DFT results

According to PET-OMat-S (machine-learned potential), Na₂TlPSe₄ [No. 121] has a volume of the unit cell (16 atoms) of 472.1 Å³ and a volume per atom of 29.51 Å³.

According to HSE06, CaNbB₄ [No. 191] has a volume of the conventional unit cell (Z = 1) of 62.14 Å³.

At the r²SCAN+rVV10 level, La₃N₂ [No. 70] shows a unit cell volume (80 atoms) of 1782 Å³.

At the LDA level, Rb₃CuTiS₄ [No. 5] shows a unit cell volume of 506.5 Å³, a number of formula units Z of 2 and a volume per atom of 28.14 Å³.

At the r2SCAN level, LiScSn₂ [No. 123] shows a volume of the unit cell (4 atoms) of 85.52 Å³.

At the r2SCAN level, Sc₆Sn₂Sb [No. 189] shows a volume of the conventional unit cell (9 atoms) of 215.0 Å³ and a volume per atom of 23.89 Å³.

According to r²SCANh, Rb₄La₄Ta₆ReSbO₂₈ [No. 8] has a volume of the unit cell of 1338 Å³ and a number of atoms in the cell of 88.

According to PBEsol, PbMg₂Se₂Te [No. 156] has a conventional cell volume of 147.8 Å³ and a number of formula units Z of 1.

At the r2SCAN level, CuMn₂F₆ [No. 5] shows a cell volume V (Z = 6) of 658.8 Å³.

At the r2SCAN level, Ca₂ZrO₃ [No. 194] shows a conventional cell volume of 154.7 Å³, a number of atoms in the cell of 12 and a volume per atom of 12.89 Å³.

According to PET-MAD-S 1.6 (machine-learned potential), Au6CdBi [Pmm2] has a volume of the unit cell of 155.6 Å³ and a number of formula units Z of 1.

According to PBE, half-Heusler TiCoSb [F-43m] has a unit cell volume of 204.3 Å³ and a number of formula units Z of 4.

At the r²SCAN+U level, Ca₃Fe₂Ge₃O₁₂ [No. 230] shows a unit cell volume of 1878 Å³ and a number of atoms in the cell of 160.

According to HSEsol, CuZn₂BS₄ [No. 121] has a volume of the unit cell (16 atoms) of 263.4 Å³.

At the PET-OMAD-S+D3(BJ) (machine-learned potential) level, Bi₂S₂Se [No. 12] shows a cell volume of 248.6 Å³ and a number of atoms in the cell of 10.

At the PET-OMat-S (machine-learned potential) level, Y₂AlN₃ [No. 146] shows a conventional cell volume (hexagonal axes, 36 atoms) of 552.8 Å³.

According to r2SCAN, Zr₃ON₃I [No. 63] has a cell volume V of 506.9 Å³, a number of atoms in the cell of 32 and a volume per atom of 15.84 Å³.

According to vdW-DF-cx, ScAlO3 perovskite [Pnma] has a cell volume of 186.2 Å³, a number of atoms in the cell of 20 and a volume per atom of 9.310 Å³.

According to r²SCAN+D3(BJ), VMoNbS6 [Cm] has a unit cell volume of 323.1 Å³, a number of atoms in the cell of 18 and a volume per atom of 17.95 Å³.

At the PBEsol level, Ti₄CoNi₃Si₄ [No. 6] shows a unit cell volume (Z = 1) of 153.1 Å³.

At the HSE12s level, Nb5Se4 [I4/m] shows a conventional cell volume of 332.8 Å³, a number of atoms in the cell of 18 and a volume per atom of 18.49 Å³.

According to r²SCAN+rVV10, Ca₃SbP [No. 221] has a cell volume V of 153.5 Å³, a number of atoms in the cell of 5 and a volume per atom of 30.69 Å³.

At the PBE level, RbBaVSe₄ [No. 11] shows a volume of the unit cell (Z = 2) of 476.3 Å³.

According to r2SCAN, CaNi4In6 [P-6m2] has a cell volume V of 205.0 Å³, a number of formula units Z of 1 and a volume per atom of 18.64 Å³.